r²SCAN predicts that Pd(Ir) in RuIr3 [#194] (site fraction 1/18) has a density of states within about 0.4 eV of the Fermi level of 1.089 states/eV per atom.
PBEsol predicts that CaSn2Te3 [#164] has an elastic Debye temperature of 223.1 K.
r²SCAN gives KRb3Cl4F4 [Amm2] a mean electronic relative permittivity of 2.516 and a long-wavelength refractive index (mean over directions) of 1.586.
r2SCAN+U gives Sr4YTi5O15 [#12] a magnetisation of 0.036 T and a spin polarisation at Fermi level of 56 %.
r²SCAN gives Ti3VGa2 [#65] a magnetic moment of 0.1 μB/atom.
r2SCAN+rVV10 predicts that a (0001)-oriented TiP2O6F2 surface [#147] (terminated by F over P) has a calculated gap at face of 3.65 eV.
r²SCAN gives HfFePtSi2 [#119] a density of states within about 0.2 eV of the Fermi level of 0.394 states/eV per atom, a shear modulus (Hill average) of 103.0 GPa, a Young's modulus (Hill average) of 265.4 GPa, an elastic constant C11 of 321.9 GPa, an elastic constant C12 of 154.5 GPa and an elastic constant C13 of 136.8 GPa.
r²SCAN predicts that BaTl2O4 [#63] has a lattice constant a of 3.537 Å, a lattice constant b of 11.41 Å, a lattice constant c of 10.95 Å, a density of 9.172 g/cm³, a mean distance to the nearest neighbour of 2.275 Å and a shortest distance from Ba to its first shell of neighbours of 2.635 Å.
r2SCAN+U gives CrVO3 [#1] an electron effective mass of 4.80 m_e.
r2SCAN+rVV10 gives Zn2TeSe [R3m] a shear modulus of 27 GPa and a Young's modulus of 70 GPa.
HSE06 gives AuGeSi [#25] a calculated band gap with spin-orbit coupling of 0.00 eV.
r2SCAN with HSE06 band edges predicts that interstitial Al in 3C-SiC [F-43m] (remark: further charges may be stable) has a unpaired electrons (charge +3) of 0.00 and a unpaired electrons (charge +2) of 1.